Simulation summary

cubic HfZrRuCo [F-43m]
functional: PBEsol+DMFT
Sommerfeld coefficient: 17.236 mJ/(mol K²)